Calculated properties

AlIn2Sc5 (I4/mmm), V_Sc^{0} center (next to 2 Al, 4 In and 6 Sc), supercell of 32 atoms; vdW-DF2; DOS within ~0.4 eV of E_F: 1.210 states/eV per atom
Ga2Ta3Zr (Fmm2), Sn_Ta center (next to 4 Ga, 8 Ta and 3 Zr), 1 of 18 replaced; r²SCAN; DOS within ~0.4 eV of E_F: 0.460 states/eV per atom
Ga3CuPd4Sr2 (P-4m2); PBEsol; DOS within ~0.4 eV of E_F: 0.477 states/eV per atom
TaMo3Se4Te4 (Cm); r2SCAN+rVV10; DOS within ~0.4 eV of E_F: 0.325 states/eV per atom
Cu9Pd2Pt (P4/mmm); N12; DOS within ~0.4 eV of E_F: 0.329 states/eV per atom
Nb3Bi (Pm-3n), Sb substituting for Bi, 1 in 8; PBEsol; DOS within ~0.4 eV of E_F: 0.666 states/eV per atom
Au2Cu13 (P-1), Li substituting for Au, 1 in 4; r2SCAN+SOC; DOS within ~0.4 eV of E_F: 0.286 states/eV per atom
SnGa4Zn3Ca2 (P-4m2), Sn_Ca^{0} center, supercell of 30 atoms; HSEsol; DOS within ~0.4 eV of E_F: 0.204 states/eV per atom